Simulation summary

With a learned potential, harmonic, at constant volume, on a structure that the potential relaxed and DFT didn't, we obtain for monoclinic Cs4F10Pb3 in Pc a MLIP harmonic CV(298 K) of 403 J/(mol K).
Calculations on hexagonal BCLi in P6_3/mmc with r2SCAN, harmonic yield a high-to-low edge ratio of the lowest-lying vibrational band gap at the r2SCAN level (1 if no gap opens) of 1, a zero-point energy EZP from r2SCAN phonons of 118.4 meV/atom and a vibrational entropy S_vib at 298 K (r2SCAN) of 24.9 J/(mol K).
With PBEsol, quasi-harmonic to first order, at constant pressure, with the electrons' part, if any, we obtain for orthorhombic PtSiTa in Pnma a heat capacity at constant pressure at 300 K by PBEsol of 70.2 J/(mol K).
Calculations on cubic KO6W2 in Fm-3m with PBEsol, quasi-harmonic to first order, at constant pressure, with the electrons' part, if any yield a heat capacity at constant pressure at 300 K by PBEsol of 172.8 J/(mol K).